Calculated properties

[r2SCAN] Sc₃Pd₄Ge₄ (space group #71): Sc 3d partial density of states at the Fermi level per eV per Sc atom = 0.83, Pd 4d partial density of states at the Fermi level per eV per Pd atom = 0.34, Ge 4s partial density of states at the Fermi level per eV per Ge atom = 0.019, Ge 4p partial density of states at the Fermi level per eV per Ge atom = 0.45
[r2SCAN+rVV10] SrCaNi₃ (space group #156): bare Drude plasma energy = 3.38 eV, minimum unscreened plasma energy over polarizations = 2.69 eV, position of the lowest plasmon resonance = 7.84 eV, −ε1/ε2 at 633 nm = 0.63, solar absorptance αs (opaque) = 41 %, VLT (10 nm film) = 46 %
[r2SCAN] Mn₃SiC (space group #63): Mn 3d partial density of states at the Fermi level per eV per Mn atom = 0.47, Si 3p partial density of states at the Fermi level per eV per Si atom = 0.13, C 2p partial density of states at the Fermi level per eV per C atom = 0.10
[r2SCAN] Sc₂Zn₂In (space group #127) (remark: metallic, and in good metals electrons carry most of the heat): Pugh's ratio B/G = 2.02, longitudinal elastic wave velocity (vl) = 4.77 km/s, transverse sound velocity = 2.61 km/s, mean sound speed = 2.91 km/s, TD = 323 K, theoretical minimum κL = 0.77 W/m·K
[r2SCAN] LaCu₇O₁₂ (space group #204), (100) facet, a half-occupied layer of O termination above 2 O and 4 Cu, from the bulk band edges: E_vac − E_VBM = 6.51 eV
[r2SCAN+rVV10] LaYScTe₃ (space group #11): La 5d partial density of states at the Fermi level per eV per La atom = 0.39, La 4f partial density of states at the Fermi level per eV per La atom = 0.12, Y 4d partial density of states at the Fermi level per eV per Y atom = 0.70, Sc 3d partial density of states at the Fermi level per eV per Sc atom = 0.89, Te 5s partial density of states at the Fermi level per eV per Te atom = 0.005, Te 5p partial density of states at the Fermi level per eV per Te atom = 0.093
[r2SCAN] Ba₂CaTeO₆ (space group #225), temp. 300 K: frequency below which phonons contribute 50% of κL = 79 1/cm, frequency below which phonons contribute 90% of κL = 264 1/cm
[Boltzmann equation in PET-MAD, on a structure that the potential relaxed and DFT didn't] Cu2CdGeS4 (space group Pmn21), temperature: 300: MLIP-BTE fraction of phonon thermal conductivity arising from intermode tunneling at room temperature = 3.00 %, τ_4ph⁻¹/τ_tot⁻¹ for heat-carrying phonons at room temperature (machine-learned potential, Boltzmann equation) = 17.0 %, mean free path above which phonons carry half of the heat at room temperature (Boltzmann transport, machine-learned potential) = 89.5 nm, BTE-calculated a-axis lattice thermal conductivity κL at room temperature using a machine learning potential (MLP) = 3.93 W/m·K, MLIP-BTE κl ∥ b at room temperature = 3.14 W/m·K, c-axis lattice thermal conductivity at room temperature from the Boltzmann transport equation with a machine-learned potential = 3.89 W/m·K
[HSE06+SOC] Sn₂OF₂ (space group #12), negative charge carriers (e⁻): peak relaxation-time-normalized power factor at room temperature with S at least 100 μV K⁻¹ in absolute value = 6.9 ×10¹⁰ W/(m K² s)
[HSE06] Er(SeO₃)Cl (space group #62), (001) facet, OCl termination above Se, from the bulk band edges (remark: 4f levels left out): E_vac − E_VBM = 8.49 eV
[MACE-MPA-0 (machine-learned potential)] Ag₄In₃ (space group #139): volume = 20.7 Å^3/atom
[r2SCAN] ScRhSn₂ (space group #63): elastic stiffness constant C11 = 176 GPa, elastic stiffness constant C12 = 60.0 GPa, elastic stiffness constant C13 = 111 GPa, elastic stiffness constant C22 = 151 GPa, elastic stiffness constant C23 = 85.1 GPa, elastic stiffness constant C33 = 131 GPa